First-principles data

Crystal	Symmetry	System	Functional	Remark	Result
Pt₃In₇	#229	-	r²SCAN	-	shear modulus G 49 GPa; Young's modulus (Y) 127 GPa
Pd3TlH	Pm-3m	-	r²SCAN	-	Fermi-level DOS including spin-orbit effects 0.09 per eV per atom
Al₃O₄F	#9	for T = 300 K	r²SCAN	-	frequency ω at which the normalized cumulative κL reaches 50% 128 1/cm; frequency ω at which the normalized cumulative κL reaches 90% 313 1/cm
BaZnO2	P3121	-	HSE06	-	enthalpy of formation -2.11 eV atom⁻¹
sodium hexatitanate	#12	for T = 300 K	r²SCAN	-	phononic part of the thermal conductivity 2.0 W m-1 K-1; κL (isotopically pure) 2.0 W m-1 K-1; κ_lat (grain size 100 nm) 1.9 W m-1 K-1; lattice thermal diffusivity 0.78 mm²/s; CV 2.57 MJ/(m³ K); heat-capacity-weighted anharmonic phonon linewidth as a percentage of frequency 7.5
YZrGa₆	#123	-	r²SCAN	-	bare Drude plasma energy 5.90 eV; lowest plasmon frequency 14.70 eV; plasmonic FOM (−Re ε/Im ε) at 633 nm 0.15; solar absorptance at zero transmittance 31 %; luminous transmittance T_lum for a 10 nm thin film 15 %; hyperbolic bandwidth 0.00 eV
CaBiSiS₄	#126	-	r²SCAN	-	static relative permittivity 14.9
diselenium pentoxide	#14	-	r2SCAN+rVV10 and r2SCAN	-	frequency of the strongest IR mode 668 1/cm; band strength A of the most intense IR absorption 705 km/mol; total infrared intensity 4511 km/mol; wavenumber of the highest-lying longitudinal polar phonon 1030 1/cm
PbSb2O6	C2/m	on the lattice of PbV2O6	MACE-MPA-0 (machine-learned potential)	doubtful: it relaxed to a cell whose proportions differ from the given one's by over 8%	lowest optical-branch frequency at the BZ center (negative for an imaginary mode) 42.57 1/cm
C₈H₁₈N₂O₄	#2	-	r2SCAN+rVV10	-	electron effective mass at 16° from [1−11] 1.7 mₑ; electron effective mass at 13° from [111] 2.9 mₑ; electron effective mass along a direction 22° from [100] 7.3 mₑ
KPbSnBr₅	#15	-	r2SCAN+rVV10	-	occupied Sn 5s band center relative to the valence band maximum -4.83 eV; Sn 5p electron count per atom (filled states) 1.5; Br 4p electron count per atom (filled states) 5.4; occupied Br 4p band center relative to the valence band maximum -2.00 eV
AgGa4Se7	Pmn21	-	r2SCAN+rVV10	-	electric field gradient Vzz at Ag 15.3 ×10²¹ V/m²; Ag quadrupolar asymmetry parameter ηQ 0.31